Calculated properties

At the r²SCAN level, orthorhombic Sr$_{2}$Ca$_{3}$Mg (Cmmm, #65) shows an energy above hull of 59 meV/atom, a cohesive energy of 1.90 eV/atom, a states at Fermi level of 1.08 per eV per atom, an unenhanced Sommerfeld coefficient of 15.24 mJ/(mol K²) and a density of 2.04 g/cm³.

At the r²SCAN+rVV10 level, tetragonal PaCl$_{4}$ (I4$_{1}$/amd, #141) shows a vibrational entropy (50 K) of 29.0 J/(mol K), a vibrational entropy (100 K) of 73.5 J/(mol K), a vibrational entropy (200 K) of 141.0 J/(mol K), a vibrational entropy (298 K) of 186.5 J/(mol K), a vibrational entropy (600 K) of 271.0 J/(mol K) and a vibrational entropy (1000 K) of 334.0 J/(mol K).

According to r²SCAN, hexagonal MnNi$_{6}$Zn (P$\bar{6}$m2, #187) has an energy above hull of 41 meV/atom, a cohesive energy of 4.20 eV/atom, a states at Fermi level of 0.61 per eV per atom, an unenhanced Sommerfeld coefficient of 11.60 mJ/(mol K²) and a density of 8.80 g/cm³.

At the PET-OMAD-S (machine-learned potential) level, rhombohedral CuSiPS (R3m, #160) shows an entropy at 298.15 K of 98.20 J/(mol K).

At the r²SCAN level, ScTi2Ir9 (P4/mmm) shows an energy above hull of 7 meV/atom, a cohesive energy of 7.20 eV/atom, a states at Fermi level of 0.90 per eV per atom, an unenhanced Sommerfeld coefficient of 25.3 mJ/(mol K²), a density of 17.81 g/cm³ and a formation energy with spin-orbit coupling of -0.733 eV/atom.

According to r²SCAN, orthorhombic Gd$_{3}$Ru$_{4}$Si$_{12}$ (Cmce, #64) has an energy above hull of 10 meV/atom, a cohesive energy of 5.55 eV/atom, a states at Fermi level of 0.19 per eV per atom, an unenhanced Sommerfeld coefficient of 8.4 mJ/(mol K²) and a density of 6.58 g/cm³.

According to r²SCAN, cubic FeCo (Fd$\bar{3}$m, #227) has an isochoric heat capacity (50 K) of 5.2 J/(mol K), an isochoric heat capacity (100 K) of 22.6 J/(mol K), an isochoric heat capacity (200 K) of 40.0 J/(mol K), an isochoric heat capacity (298 K) of 45.0 J/(mol K), an isochoric heat capacity (600 K) of 48.6 J/(mol K) and an isochoric heat capacity (1000 K) of 49.4 J/(mol K).

According to r²SCAN, orthorhombic VMnNiPt (Pmmm, #47) has an energy above hull of 3 meV/atom, a cohesive energy of 5.06 eV/atom, a states at Fermi level of 0.47 per eV per atom, an unenhanced Sommerfeld coefficient of 4.48 mJ/(mol K²), a density of 11.36 g/cm³ and a formation energy with spin-orbit coupling of -0.494 eV/atom.

According to r²SCAN, trigonal Hf$_{3}$TiIn$_{2}$C$_{2}$ (P3m1, #156) has an energy above hull of 16 meV/atom, a cohesive energy of 6.27 eV/atom, a states at Fermi level of 0.25 per eV per atom, an unenhanced Sommerfeld coefficient of 4.64 mJ/(mol K²), a density of 10.23 g/cm³ and a formation energy with spin-orbit coupling of -0.800 eV/atom.

According to r²SCAN, tetragonal Nb$_{6}$WRh (I4/mmm, #139) has an energy above hull of 45 meV/atom, a cohesive energy of 6.63 eV/atom, a states at Fermi level of 0.65 per eV per atom, an unenhanced Sommerfeld coefficient of 12.16 mJ/(mol K²), a density of 10.21 g/cm³ and a formation energy with spin-orbit coupling of -0.130 eV/atom.

According to r²SCAN+rVV10, Se3Tl3U (P21/m) has an energy above hull of 41 meV/atom, a cohesive energy of 3.88 eV/atom, a states at Fermi level of 0.24 per eV per atom, an unenhanced Sommerfeld coefficient of 3.92 mJ/(mol K²), a density of 8.07 g/cm³ and a formation energy with spin-orbit coupling of -0.797 eV/atom.

At the r²SCAN level, monoclinic Ti$_{5}$Pd$_{5}$Cu$_{2}$ (C2/m, #12) shows an energy above hull of 61 meV/atom, a cohesive energy of 4.76 eV/atom, a states at Fermi level of 0.58 per eV per atom, an unenhanced Sommerfeld coefficient of 16.3 mJ/(mol K²) and a density of 8.36 g/cm³.

At the r²SCAN level, rhombohedral Ba$_{7}$Ti$_{2}$Ta$_{4}$O$_{21}$ (R$\bar{3}$m, #166) shows a vibrational entropy (50 K) of 65 J/(mol K), a vibrational entropy (100 K) of 228 J/(mol K), a vibrational entropy (200 K) of 541 J/(mol K), a vibrational entropy (298 K) of 789 J/(mol K), a vibrational entropy (600 K) of 1312 J/(mol K) and a vibrational entropy (1000 K) of 1727 J/(mol K).

According to PBEsol+DMFT, tetragonal Mg$_{2}$RuCu (P4/mmm, #123) (ε$_{biax}$ = +3% in the (110) plane) has an electronic heat capacity coefficient γ of 5.508 mJ/(mol K²).

At the r²SCAN level, hexagonal Tm$_{5}$Zr$_{3}$Ni$_{16}$As$_{12}$ (P$\bar{6}$2m, #189) shows an energy above hull of 0.0 meV/atom, a states at Fermi level of 0.49 per eV per atom, an unenhanced Sommerfeld coefficient of 41.8 mJ/(mol K²) and a density of 9.16 g/cm³.

According to r²SCAN, BaSrZnN2 (I4mm) has a vibrational entropy (50 K) of 19.0 J/(mol K), a vibrational entropy (100 K) of 57.5 J/(mol K), a vibrational entropy (200 K) of 118.0 J/(mol K), a vibrational entropy (298 K) of 159.5 J/(mol K), a vibrational entropy (600 K) of 240.5 J/(mol K) and a vibrational entropy (1000 K) of 302.5 J/(mol K).

According to PBEsol+DMFT, orthorhombic GdRhGa (Cmcm, #63) has an electronic heat capacity coefficient γ of 5.184 mJ/(mol K²).

At the r²SCAN level, rhombohedral Sc$_{4}$AgAu$_{2}$Zn (R$\bar{3}$m, #166) shows an energy above hull of 13 meV/atom, a cohesive energy of 4.02 eV/atom, a states at Fermi level of 0.62 per eV per atom, an unenhanced Sommerfeld coefficient of 11.76 mJ/(mol K²), a density of 8.06 g/cm³ and a formation energy with spin-orbit coupling of -0.632 eV/atom.

According to r²SCAN, Pd6AgZn (C2/m) has an energy above hull of 13 meV/atom, a cohesive energy of 3.81 eV/atom, a states at Fermi level of 0.84 per eV per atom, an unenhanced Sommerfeld coefficient of 15.92 mJ/(mol K²) and a density of 11.24 g/cm³.

According to r²SCAN, tetragonal Ba$_{2}$MgAu$_{4}$In$_{3}$ (P$\bar{4}$m2, #115) has an energy above hull of 31 meV/atom, a cohesive energy of 3.31 eV/atom, a states at Fermi level of 0.67 per eV per atom, an unenhanced Sommerfeld coefficient of 15.9 mJ/(mol K²), a density of 9.07 g/cm³ and a formation energy with spin-orbit coupling of -0.652 eV/atom.

According to PBEsol+DMFT, cubic Ru (Pm$\bar{3}$n, #223) has an electronic heat capacity coefficient γ of 4.299 mJ/(mol K²). Experimentally, Ru (P63/mmc) has a Sommerfeld coefficient of 2.95 mJ/(mol K²).

At the PBEsol+DMFT level, VSn2S3Te2Se (Cm) (on the lattice of TaSn2S3Te2Se) shows an electronic heat capacity coefficient γ of 50.202 mJ/(mol K²).

According to r²SCAN, rhombohedral Sc$_{4}$CoCu$_{2}$Al (R$\bar{3}$m, #166) has an energy above hull of 38 meV/atom, a cohesive energy of 4.34 eV/atom, a states at Fermi level of 0.63 per eV per atom, an unenhanced Sommerfeld coefficient of 11.84 mJ/(mol K²) and a density of 4.73 g/cm³.

At the self-consistent phonons (a learned potential corrected by r²SCAN, on DFT's structure as the potential relaxed it when warm) level, tetragonal BaLa$_{4}$Ag$_{5}$ (P4/mmm, #123) (temperature: 300) shows a vibrational entropy at 300 K by SCPH in a potential corrected to r2SCAN of 543 J/(mol K), a temperature from which it is stable by SCPH in a potential corrected to r2SCAN of 0.0 K and an anharmonicity σ, without zero-point motion, at 300 K by SCPH in a potential corrected to r2SCAN of 0.33.

At the PBEsol+DMFT level, the (001) surface of orthorhombic WMoIrAg (Pmma, #51) (9.8 Å slab) shows an electronic heat capacity coefficient γ of 13.116 mJ/(mol K²).

At the r²SCAN level, MgCu7 (Fm-3m) shows an energy above hull of 57 meV/atom, a cohesive energy of 3.61 eV/atom, a states at Fermi level of 0.31 per eV per atom, an unenhanced Sommerfeld coefficient of 5.76 mJ/(mol K²) and a density of 8.03 g/cm³.

According to PBEsol+DMFT, the (100) surface of AgNbSe3 (Cmcm) (5.2 Å film) has an electronic heat capacity coefficient γ of 6.230 mJ/(mol K²).

According to PBEsol+DMFT, cubic Laves phase NbCr$_{2}$ (-1% strain applied along the [110] axis) has an electronic heat capacity coefficient γ of 10.767 mJ/(mol K²).

At the r²SCAN level, tetragonal Mn$_{5}$B$_{2}$As (I4/mcm, #140) shows an energy above hull of 79 meV/atom, a cohesive energy of 4.22 eV/atom, a states at Fermi level of 0.61 per eV per atom, an unenhanced Sommerfeld coefficient of 11.44 mJ/(mol K²) and a density of 7.24 g/cm³.

At the r²SCAN level, orthorhombic Ba$_{2}$Au$_{3}$Sb (Fmmm, #69) shows an energy above hull of 50 meV/atom, a cohesive energy of 3.71 eV/atom, a states at Fermi level of 0.32 per eV per atom, an unenhanced Sommerfeld coefficient of 4.56 mJ/(mol K²), a density of 9.11 g/cm³ and a formation energy with spin-orbit coupling of -0.890 eV/atom.

At the r²SCAN level, rhombohedral Li$_{5}$NCl$_{2}$ (R$\bar{3}$m, #166) shows a vibrational entropy (50 K) of 8.0 J/(mol K), a vibrational entropy (100 K) of 40.0 J/(mol K), a vibrational entropy (200 K) of 112.0 J/(mol K), a vibrational entropy (298 K) of 172.0 J/(mol K), a vibrational entropy (600 K) of 296.0 J/(mol K) and a vibrational entropy (1000 K) of 394.4 J/(mol K).

At the r²SCAN+rVV10 level, amorphous Zn-Si-Sn-W-O (cation ratio Zn:Si:Sn:W = 47:21:17:15) (remark: a learned potential made the glass) shows a vibrational entropy at 300 K of 2.43 k_B per atom and a zero-point energy of 74.7 meV/atom.